DFT results

Formula  Space group  Theory  Result  observed
intermetallic Sc4MgHf  P4/mmm  DFT (r2SCAN)  second-order elastic constant C11 122 GPa; second-order elastic constant C12 11.2 GPa; second-order elastic constant C13 47.5 GPa; second-order elastic constant C33 81.8 GPa; second-order elastic constant C44 52.7 GPa; second-order elastic constant C66 21.1 GPa  -
Ti2Rh2SbAs  Pm  DFT (r2SCAN)  second-order elastic constant C46 10.1 GPa  -
AgCu3F7 (silver copper fluoride)  P-1  DFT (r2SCAN)  second-order elastic constant C44 28.2 GPa; second-order elastic constant C55 21.2 GPa; second-order elastic constant C66 24.1 GPa; second-order elastic constant C14 -5.3 GPa; second-order elastic constant C15 -2.4 GPa; second-order elastic constant C16 -29.5 GPa  -
intermetallic MgZr2Pd3  P4/mmm  DFT (r2SCAN)  second-order elastic constant C11 126 GPa; second-order elastic constant C12 112 GPa; second-order elastic constant C13 103 GPa; second-order elastic constant C33 168 GPa; second-order elastic constant C44 37.0 GPa; second-order elastic constant C66 49.3 GPa  -
MnRh3  Pm-3m  DFT (r2SCAN)  second-order elastic constant C11 317 GPa; second-order elastic constant C12 171 GPa; second-order elastic constant C44 154 GPa  -
Na5(CN2)3  Im-3m  DFT (r2SCAN)  second-order elastic constant C11 95.2 GPa; second-order elastic constant C12 26.3 GPa; second-order elastic constant C44 18.3 GPa  -
Be3Mn4Ge3O12Se  P-43n  r2SCAN+U  second-order elastic constant C11 151 GPa; second-order elastic constant C12 91.6 GPa; second-order elastic constant C44 47.4 GPa  -
CuIn5Se8 (copper indium selenide)  F-43m  r2SCAN+rVV10  second-order elastic constant C11 78.2 GPa; second-order elastic constant C12 59.0 GPa; second-order elastic constant C44 35.2 GPa  -
ZnSnAsP  Cc  DFT (r2SCAN)  second-order elastic constant C11 128 GPa; second-order elastic constant C12 25.1 GPa; second-order elastic constant C13 50.2 GPa; second-order elastic constant C22 128 GPa; second-order elastic constant C23 50.3 GPa; second-order elastic constant C33 105 GPa  -
HgCd2Te3 (mercury cadmium telluride)  Cc  r2SCAN+rVV10  second-order elastic constant C11 64.9 GPa; second-order elastic constant C12 33.7 GPa; second-order elastic constant C13 29.8 GPa; second-order elastic constant C22 64.9 GPa; second-order elastic constant C23 29.9 GPa; second-order elastic constant C33 69.1 GPa  -
LaBiCu2O2S2  P4mm  DFT (r2SCAN)  second-order elastic constant C11 172 GPa; second-order elastic constant C12 56.5 GPa; second-order elastic constant C13 61.1 GPa; second-order elastic constant C33 111 GPa; second-order elastic constant C44 26.4 GPa; second-order elastic constant C66 44.7 GPa  -
intermetallic Nb3VMo  C2/m  DFT (r2SCAN)  second-order elastic constant C11 250 GPa; second-order elastic constant C12 132 GPa; second-order elastic constant C13 142 GPa; second-order elastic constant C22 249 GPa; second-order elastic constant C23 138 GPa; second-order elastic constant C33 247 GPa  -
Sr5Cu2O8 (strontium copper oxide)  I4/mmm  DFT (r2SCAN)  second-order elastic constant C11 164 GPa; second-order elastic constant C12 126 GPa; second-order elastic constant C13 41.4 GPa; second-order elastic constant C33 215 GPa; second-order elastic constant C44 37.7 GPa; second-order elastic constant C66 94.5 GPa  -
intermetallic LaScAg2  P4/mmm  DFT (r2SCAN)  second-order elastic constant C11 83.6 GPa; second-order elastic constant C12 51.5 GPa; second-order elastic constant C13 59.9 GPa; second-order elastic constant C33 110 GPa; second-order elastic constant C44 27.4 GPa; second-order elastic constant C66 40.2 GPa  -
intermetallic TiAuGaAl  Pmmm  DFT (r2SCAN)  second-order elastic constant C44 71.3 GPa; second-order elastic constant C55 64.0 GPa; second-order elastic constant C66 75.3 GPa  -
FeScF5  P21/c  r2SCAN+U  second-order elastic constant C46 3.6 GPa  -
MgCo2F6 (magnesium cobalt fluoride)  R3  r2SCAN+U  second-order elastic constant C15 2.5 GPa  -
HgTe  F-43m  r2SCAN+rVV10  second-order elastic constant C11 52.8 GPa; second-order elastic constant C12 38.4 GPa; second-order elastic constant C44 19.9 GPa  C11 53.6 GPa (cubic), C12 36.6 GPa (cubic), C44 22.2 GPa
Na2MnGeO4  Pc  r2SCAN+U and HSE06  second-order elastic constant C44 32.0 GPa; second-order elastic constant C55 34.3 GPa; second-order elastic constant C66 21.8 GPa; second-order elastic constant C15 -0.2 GPa; second-order elastic constant C25 -0.9 GPa; second-order elastic constant C35 0.4 GPa  -
C12H19N5O2  P-1  r2SCAN+rVV10  second-order elastic constant C11 29.0 GPa; second-order elastic constant C12 12.8 GPa; second-order elastic constant C13 12.6 GPa; second-order elastic constant C22 32.7 GPa; second-order elastic constant C23 13.6 GPa; second-order elastic constant C33 20.9 GPa  -
TiVS2  Pmma  DFT (r2SCAN)  second-order elastic constant C44 48.8 GPa; second-order elastic constant C55 104 GPa; second-order elastic constant C66 109 GPa  -
MoN2F4  P-1  r2SCAN+U+rVV10  second-order elastic constant C45 -0.8 GPa; second-order elastic constant C46 0.0 GPa; second-order elastic constant C56 -1.5 GPa  -
Y3Rh8Sb4 (yttrium rhodium antimonide)  Fm-3m  DFT (r2SCAN)  second-order elastic constant C11 248 GPa; second-order elastic constant C12 115 GPa; second-order elastic constant C44 30.5 GPa  -
Y6AgAl2  Immm  DFT (r2SCAN)  second-order elastic constant C44 24.5 GPa; second-order elastic constant C55 30.6 GPa; second-order elastic constant C66 43.8 GPa  -